Calculated properties

crystal	symmetry	functional	remark	result
Ag5(PO4)Te	P4/nmm	HSE06 + spin-orbit coupling	-	intrinsic Saa(900 K) 176 uV/K; intrinsic c-axis thermopower at 900 K -721 uV/K
hexagonal intermetallic Ca6GaSn2	P-62m, no. 189	r2SCAN	-	calcium 3d density of states at the Fermi energy per eV per calcium atom 0.18; gallium 4s density of states at the Fermi energy per eV per gallium atom 0.005; gallium 4p density of states at the Fermi energy per eV per gallium atom 0.41; tin 5s density of states at the Fermi energy per eV per tin atom 0.004; tin 5p density of states at the Fermi energy per eV per tin atom 0.52
Pd12In3Sb	P4/mmm	r2SCAN	-	resistivity–mean free path product along the worst axis 19.6 ×10⁻¹⁶ Ω m²
Rb2Cu2VTe4	C222	r2SCAN+rVV10	-	DOS at the Fermi level 0.28 per eV per atom
orthorhombic intermetallic Sc6PtAg5	Immm, no. 71	r2SCAN	-	interband imaginary permittivity ε″ at 3 eV 7.7; interband imaginary permittivity ε″ at 5 eV 6.7
cubic palladium phosphide Pd2P	Fm-3m, no. 225	r2SCAN	without LO-TO splitting	top zone-centre optical mode 263 cm⁻¹
NaBTiO4	I-4	HISS	-	computed bandgap 6.89 eV
Cu3SF	R32	r2SCAN+rVV10	-	formation energy from the elements -0.57 eV/atom
orthorhombic K2S3O6	Pnma, no. 62	r2SCAN	-	computed bandgap 4.04 eV
Ni(NO3)2	Pa-3	r2SCAN+U	-	hole effective density of states (Nv) at 300 K 2.5e+20 cm⁻³; separation of the two highest valence bands in the VBM spin channel 0.00 eV; energy distance to the opposite-spin VBM 0.69 eV
hexagonal intermetallic YSc6Zr	P-6m2, no. 187	r2SCAN	-	Y 4d orbital occupancy per atom 2.4; band center ε_4d − EF of occupied Y states -1.12 eV; Sc 3d orbital occupancy per atom 1.8; band center ε_3d − EF of occupied Sc states -0.91 eV; Zr 4d orbital occupancy per atom 3.2; band center ε_4d − EF of occupied Zr states -0.99 eV
Tl3Y2BiS6	C2/m	HSE06	-	computed bandgap 1.56 eV